First-principles data

compound & symmetry & functional & average Mg Bader charge [e] & average Mn Bader charge [e] & average Ti Bader charge [e] & average O Bader charge [e] \\
\hline
Mg$_{14}$MnTiO$_{16}$ & Pmmm, #47 & r2SCAN+U & 1.74 & 1.46 & 1.52 & -1.71 \\